Simulation summary

Q: What does r2SCAN meta-GGA give for NbCrMnTe4 in No. 8?
A: The largest spin moment within a sphere is 4.21 μB.

Task: estimate the r²SCAN+U result for MnMgLa2Sr2O8 in No. 12.
Answer: largest spin moment within a sphere 2.51 μB

Task: estimate the r²SCAN+rVV10 result for PaLa3Cs4Se8 in No. 166.
Answer: largest spin moment within a sphere 1.29 μB

Task: estimate the r²SCAN+U+rVV10 result for Cu3PdBr8 in C2/m.
Answer: largest spin moment within a sphere 0.48 μB